{"formula": "Mg₃Ni₃PtO₈", "sg": "R-3m", "xc": "r²SCAN+U", "shear modulus μ [GPa]": 93.7, "Young's modulus of elasticity [GPa]": 235, "Poisson's coefficient ν": 0.26, "D_calc [g/cm^3]": 6.32, "B [GPa]": 161, "universal anisotropy factor AU": 0.00}
{"formula": "Cu₃POSe₃", "sg": "Cm", "case": "arsenic replacing selenium, site 2a at 1.0 0 0.36, in the growth that favours it most", "xc": "r²SCAN with HSE06 band edges", "ΔHf (EF = E_VBM + Eg/2) [eV]": 0.55}